ordered MnCoPdGa₀.₅Al₀.₅ (#115) | DFT (r2SCAN) | shear modulus μ 76.7 GPa | modulus of elasticity 198 GPa | Poisson ratio (ν) 0.29 | density ρ 8.43 g/cm³ | bulk modulus B 159 GPa | A^U 1.1
Ni4Mn4Ti7TaO24 (R3) | DFT (r2SCAN) | shear modulus μ 73 GPa | modulus of elasticity 192 GPa
SrMgCu₂ (#166) | DFT (r2SCAN) | shear modulus μ 17.7 GPa | modulus of elasticity 46.8 GPa | Poisson ratio (ν) 0.32 | density ρ 4.33 g/cm³ | bulk modulus B 41.1 GPa | A^U 0.55
CeIrSi (#198) | DFT (r2SCAN) | shear modulus μ 17.9 GPa | modulus of elasticity 50.9 GPa | Poisson ratio (ν) 0.43 | density ρ 9.38 g/cm³ | bulk modulus B 113 GPa | A^U 0.87
Ca4Sb2S (I-42d) | r²SCAN+rVV10 | shear modulus μ 20.5 GPa | modulus of elasticity 52.8 GPa | Poisson ratio (ν) 0.29 | density ρ 3.71 g/cm³ | bulk modulus B 40.8 GPa | A^U 0.65
Ba₃Ti₄Ta₄O₂₁ (#15) | DFT (r2SCAN) | shear modulus μ 85.6 GPa | modulus of elasticity 216 GPa | Poisson ratio (ν) 0.26 | density ρ 6.60 g/cm³ | bulk modulus B 151 GPa | A^U 0.07
BiCrGeO₅ (#2) | r²SCAN+U | shear modulus μ 64.1 GPa | modulus of elasticity 162 GPa | Poisson ratio (ν) 0.27 | density ρ 7.07 g/cm³ | bulk modulus B 109 GPa | A^U 1.1
CaMgAu₂ (#123) | DFT (r2SCAN) | shear modulus μ 26.2 GPa | modulus of elasticity 70.0 GPa | Poisson ratio (ν) 0.33 | density ρ 9.27 g/cm³ | bulk modulus B 69.7 GPa | A^U 0.64
CsSrFe₃O₆ (#4) | r²SCAN+U | shear modulus μ 18 GPa | modulus of elasticity 48 GPa
Y3Ru3Ge2Si (P-62m) | DFT (r2SCAN) | shear modulus μ 75.7 GPa | modulus of elasticity 191 GPa | Poisson ratio (ν) 0.26 | density ρ 7.61 g/cm³ | bulk modulus B 135 GPa | A^U 0.28
Fe₄CoAl₅ (#83) | DFT (r2SCAN) | shear modulus μ 96 GPa | modulus of elasticity 237 GPa
LaY₆Te₈ (#225) | r²SCAN+rVV10 | shear modulus μ 33.2 GPa | modulus of elasticity 83.7 GPa | Poisson ratio (ν) 0.26 | density ρ 6.08 g/cm³ | bulk modulus B 58.4 GPa | A^U 1.8
Cs₃O(PF₆) (#127) | r²SCAN+rVV10 | shear modulus μ 12 GPa | modulus of elasticity 31 GPa
Sc₂AsSe (#123) | DFT (r2SCAN) | shear modulus μ 60.7 GPa | modulus of elasticity 149 GPa | Poisson ratio (ν) 0.23 | density ρ 4.97 g/cm³ | bulk modulus B 91.4 GPa | A^U 0.57
Cu2MgTiO4 (C2/m) | r²SCAN+U | shear modulus μ 53 GPa | modulus of elasticity 142 GPa
LaIrGeN (#129) | DFT (r2SCAN) | shear modulus μ 76.5 GPa | modulus of elasticity 197 GPa | Poisson ratio (ν) 0.29 | density ρ 9.92 g/cm³ | bulk modulus B 155 GPa | A^U 0.11
inverse spinel MgGa2O4 (Imma) | r²SCAN+rVV10 | shear modulus μ 101 GPa | modulus of elasticity 260 GPa
MgHf6In (P4/mmm) | DFT (r2SCAN) | shear modulus μ 59.9 GPa | modulus of elasticity 150 GPa | Poisson ratio (ν) 0.25 | density ρ 11.7 g/cm³ | bulk modulus B 101 GPa | A^U 0.23
Na₃La₉O₃(BO₃)₈ (#189) | DFT (r2SCAN) | shear modulus μ 54.5 GPa | modulus of elasticity 142 GPa | Poisson ratio (ν) 0.30 | density ρ 5.11 g/cm³ | bulk modulus B 116 GPa | A^U 0.33
NbPd₂Pt₃ (#11) | DFT (r2SCAN) | shear modulus μ 93.2 GPa | modulus of elasticity 248 GPa | Poisson ratio (ν) 0.33 | density ρ 16.1 g/cm³ | bulk modulus B 242 GPa | A^U 0.55
Sr3GeBr2 (Immm) | r²SCAN+rVV10 | shear modulus μ 17.0 GPa | modulus of elasticity 42.4 GPa | Poisson ratio (ν) 0.25 | density ρ 4.12 g/cm³ | bulk modulus B 27.0 GPa | A^U 0.97
Pd₅Cu₂Ag (#139) | DFT (r2SCAN) | shear modulus μ 53.5 GPa | modulus of elasticity 145 GPa | Poisson ratio (ν) 0.36 | density ρ 11.1 g/cm³ | bulk modulus B 168 GPa | A^U 1.2
Zr₆PdAs₂ (#189) | DFT (r2SCAN) | shear modulus μ 65.8 GPa | modulus of elasticity 169 GPa | Poisson ratio (ν) 0.28 | density ρ 7.36 g/cm³ | bulk modulus B 129 GPa | A^U 0.15
ordered Rb₀.₇₅Li₀.₂₅BF₄ (#6) | DFT (r2SCAN) | shear modulus μ 6 GPa | modulus of elasticity 17 GPa
Y₄N₃ (#166) | r²SCAN+rVV10 | shear modulus μ 65 GPa | modulus of elasticity 164 GPa
Sc₂WC₂ (#15) | DFT (r2SCAN) | shear modulus μ 113 GPa | modulus of elasticity 275 GPa | Poisson ratio (ν) 0.21 | density ρ 7.07 g/cm³ | bulk modulus B 154 GPa | A^U 0.41
Y₇In₃N₂ (#65) | DFT (r2SCAN) | shear modulus μ 52.0 GPa | modulus of elasticity 127 GPa | Poisson ratio (ν) 0.23 | density ρ 5.93 g/cm³ | bulk modulus B 76.5 GPa | A^U 0.20
Ni3Pt4 (R3) | DFT (r2SCAN) | shear modulus μ 68 GPa
Zr₅S₈ (#166) | DFT (r2SCAN) | shear modulus μ 48.1 GPa | modulus of elasticity 119 GPa | Poisson ratio (ν) 0.24 | density ρ 4.30 g/cm³ | bulk modulus B 74.5 GPa | A^U 0.57
NaGa(SO4)2 (C2/m) | r²SCAN+rVV10 | shear modulus μ 40 GPa | modulus of elasticity 96 GPa
ScCrRh2 (P4/mmm) | DFT (r2SCAN) | shear modulus μ 50.8 GPa | modulus of elasticity 138 GPa | Poisson ratio (ν) 0.36 | density ρ 8.28 g/cm³ | bulk modulus B 164 GPa | A^U 3.4
PdCuAg (#63) | DFT (r2SCAN) | shear modulus μ 43.3 GPa | modulus of elasticity 118 GPa | Poisson ratio (ν) 0.36 | density ρ 10.5 g/cm³ | bulk modulus B 142 GPa | A^U 0.93